{"compound": "Ca3MgAl3Ge2", "space_group": "P-62m", "method": "r2SCAN meta-GGA", "energy of formation [eV/atom]": -0.44}
{"compound": "monoclinic Mo2Cr4Ge3C3", "space_group": "C2/c, monoclinic", "method": "r2SCAN meta-GGA", "energy of formation [eV/atom]": -0.04}
{"compound": "Au2CdGeSe3Te", "space_group": "Cm", "method": "DFT (PBEsol)", "energy of formation [eV/atom]": -0.13}
{"compound": "hexagonal intermetallic ScCu2Al3", "space_group": "P6/mmm, hexagonal", "method": "DFT-LDA", "remark": "doubtful: it includes the strain energy of another functional's geometry", "energy of formation [eV/atom]": -0.35}
{"compound": "orthorhombic ZrAs2 (zirconium diarsenide)", "space_group": "Pnma, orthorhombic", "method": "r2SCAN meta-GGA", "energy of formation [eV/atom]": -0.96}
{"compound": "hexagonal intermetallic SrAuBi", "space_group": "P6_3mc, hexagonal", "method": "DFT (PBEsol)", "energy of formation [eV/atom]": -0.76}
{"compound": "orthorhombic LiAlCr2V2O8", "space_group": "Imm2, orthorhombic", "method": "r2SCAN+U", "energy of formation [eV/atom]": -2.61}
{"compound": "rhombohedral HgGa4As4Se", "space_group": "R3m, rhombohedral", "method": "r2SCAN-L", "remark": "doubtful: it includes the strain energy of another functional's geometry", "energy of formation [eV/atom]": -0.36}
{"compound": "orthorhombic Ta2TiCN2", "space_group": "Ama2, orthorhombic", "method": "HSE06 hybrid DFT", "energy of formation [eV/atom]": -0.99}
{"compound": "orthorhombic Rb5TaS4F2", "space_group": "Amm2, orthorhombic", "method": "r2SCAN+rVV10", "energy of formation [eV/atom]": -1.91}
{"compound": "cubic zirconium platinum boride ZrPt3B", "space_group": "Pm-3m, cubic", "method": "HSE06 hybrid DFT", "energy of formation [eV/atom]": -0.57}
{"compound": "tetragonal intermetallic Sr2MgGa7", "space_group": "P-4m2, tetragonal", "method": "DFT (PBEsol)", "energy of formation [eV/atom]": -0.42}
{"compound": "tetragonal intermetallic Nb4Ru5Al", "space_group": "P4/mmm, tetragonal", "method": "DFT (PBEsol)", "energy of formation [eV/atom]": -0.32}
{"compound": "ZnScAlTe4", "space_group": "I-4", "method": "AM05", "remark": "doubtful: it includes the strain energy of another functional's geometry", "energy of formation [eV/atom]": -0.52}
{"compound": "Li3RuO4", "space_group": "P2/c", "method": "r2SCAN meta-GGA", "energy of formation [eV/atom]": -1.81}
{"compound": "trigonal intermetallic CuPdAu2In", "space_group": "P3m1, trigonal", "method": "r2SCAN meta-GGA", "remark": "doubtful: it includes the strain energy of another functional's geometry", "energy of formation [eV/atom]": -0.17}